1. CdS(000-1) contacted by ZrB12: r2SCAN specific interfacial energy 0.92 J/m^2
2. cerium iron cobalt phosphide Ce2FeCo3P4 (C222): MACE-MPA-0 (machine-learned potential) isotropic aggregate VS 2.979 km/s, Debye temperature ΘD from the average sound velocity 406.4 K